Calculated properties

r2SCAN run on Heusler YAg2In finished: volume of the unit cell = 336.0 Å³, number of formula units Z = 4
PET-MAD-S 1.6 (machine-learned potential) run on tetragonal ordered CdS0.5Se0.25Te0.25 (I-42m) finished: conventional cell volume (16 atoms) = 456.0 Å³
r2SCAN run on tetragonal hafnium silicate (P-42_1m) finished: unit cell volume (Z = 2) = 119.9 Å³
r2SCAN+rVV10 run on YBiCl6 (P-3) finished: conventional cell volume (Z = 2) = 388.3 Å³
PBEsol run on orthorhombic Ta3Cr (Immm) finished: unit-cell volume = 128.7 Å³, number of formula units Z = 2
PBE run on zinc-blende HfC (F-43m) finished: volume of the unit cell = 129.0 Å³, number of formula units Z = 4
r2SCAN run on tetragonal Hf3Os2GaBi (I4/mmm) finished: unit cell volume (Z = 4) = 554.1 Å³
r2SCAN run on BaSrCu2As2 (P-3m1) finished: unit-cell volume = 142.0 Å³, number of atoms in the cell = 6, volume per atom = 23.66 Å³
PBEsol run on rhombohedral ScRhH6 (R-3m) finished: cell volume V (hexagonal axes) = 168.9 Å³, number of formula units Z = 3
MS1 run on monoclinic ordered Mg0.25Cd0.75S0.75Se0.25 (Pm) finished: conventional cell volume = 206.5 Å³, number of atoms in the cell = 8
SevenNet-0 (machine-learned potential) run on rhombohedral TiZrCN (R3m) finished: unit cell volume (hexagonal axes) = 136.4 Å³, number of formula units Z = 3
r2SCAN+D4 run on příbramite (copper antimony diselenide) finished: unit-cell volume = 377.1 Å³, number of formula units Z = 4
r2SCAN run on orthorhombic Ni4Pd13Sn3 (Pmm2) finished: cell volume = 294.6 Å³, number of atoms in the cell = 20
HSE06 run on cubic CsRbO (F-43m) finished: unit cell volume (Z = 4) = 341.3 Å³, volume per atom = 28.44 Å³
r2SCAN run on monoclinic silver(I,III) oxide finished: unit cell volume (Z = 4) = 108.2 Å³
MACE-MPA-0 (machine-learned potential) run on trigonal Cd3Hg2ZnS6 (P3m1) finished: volume of the conventional unit cell (12 atoms) = 306.4 Å³
PET-OMat-S (machine-learned potential) run on rhombohedral Cu3AsSe3S (R3m) finished: unit cell volume (hexagonal axes, 24 atoms) = 490.9 Å³, volume per atom = 20.45 Å³
r2SCAN run on orthorhombic Gd4O5 (Iba2) finished: volume of the unit cell = 1284 Å³, number of atoms in the cell = 72, volume per atom = 17.83 Å³
r2SCAN+D4 run on Pt2TeSeS2 (Pmc21) finished: conventional cell volume = 260.5 Å³, number of formula units Z = 2, volume per atom = 21.71 Å³
PET-OMat-S+D3(BJ) (machine-learned potential) run on Rh2O3(II)-type aluminum oxide finished: conventional cell volume = 168.0 Å³, number of atoms in the cell = 20
r2SCAN run on orthorhombic CuBiBr4 (Cmmm) finished: cell volume = 359.9 Å³, number of formula units Z = 2
r2SCAN run on tetragonal MgTi (P4/nmm) finished: cell volume = 156.8 Å³, number of formula units Z = 4
PBE run on zinc aluminate spinel (Fd-3m) finished: volume of the unit cell (Z = 8) = 549.2 Å³
PBEsol run on cubic Cs2ScAgCl6 (Fm-3m) finished: unit cell volume = 1099 Å³, number of formula units Z = 4
PBEsol run on cubic V6GaSi (Pm-3) finished: volume of the conventional unit cell = 102.8 Å³, number of atoms in the cell = 8
r2SCAN run on Hf3ZrP3O (Imma) finished: unit cell volume (Z = 4) = 525.3 Å³
HSE06 run on cubic Rb7LiO4 (P-43m) finished: conventional cell volume = 290.5 Å³, number of formula units Z = 1
PBE run on tetragonal CrRh (P4/mmm) finished: unit-cell volume = 26.56 Å³, number of formula units Z = 1, volume per atom = 13.28 Å³
PBE run on trigonal mercury sulfide (P3_221) finished: unit cell volume = 169.5 Å³, number of formula units Z = 3, volume per atom = 28.25 Å³
AM05 run on RbKPdBr4 (Pmmm) finished: cell volume V (7 atoms) = 253.6 Å³
PBEsol run on trigonal MgCdZn4O6 (P3m1) finished: volume of the conventional unit cell = 149.3 Å³, number of atoms in the cell = 12
PBE run on tetragonal hafnium germanate (P-4m2) finished: unit cell volume = 64.99 Å³, number of atoms in the cell = 6